When SrV₂O₅ [Pmmn] is calculated with Boltzmann equation in the hybrid HSE06 (remark: without scattering by spins), the ratio of the best direction's lattice thermal conductivity to the worst's at 300 K by the Boltzmann equation in HSE06 is 2.12, the lattice thermal conductivity in its worst direction at 300 K by the Boltzmann equation in HSE06 is 4.08 W/(m K) and the mean lattice thermal conductivity in HSE06 at 300 K is 6.4 W/(m K).